{"formula": "ZrTa7Al4C4", "sg": "Cm", "xc": "DFT (r2SCAN)", "conventional cell volume [Å³]": 467.0, "number of formula units Z": 2}